compound & symmetry & method & result \\
\hline
Cs2TcBr6 & Fm-3m & r2SCAN & cell volume 1273 Å³; number of formula units Z 4 \\
FeTeS & Pmn2$_{1}$, #31 & PBE & unit cell volume (Z = 2) 106.4 Å³ \\